Simulation summary

[r²SCAN] Pt2Mg2Sc in Pmmn, no. 59: convex hull distance ΔE_hull = 77 meV/atom, cohesive energy of the solid = 4.66 eV atom⁻¹, N(EF) = 0.44 per eV per atom, Sommerfeld constant without mass enhancement = 5.15 mJ/(mol K²), ρ = 8.37 g cm⁻³, DFT+SOC formation energy = -0.867 eV atom⁻¹
[r²SCAN] CoHf3B7 in Cmcm, no. 63: convex hull distance ΔE_hull = 94 meV/atom, cohesive energy of the solid = 6.94 eV atom⁻¹, N(EF) = 0.26 per eV per atom, Sommerfeld constant without mass enhancement = 6.8 mJ/(mol K²), ρ = 10.51 g cm⁻³, DFT+SOC formation energy = -0.833 eV atom⁻¹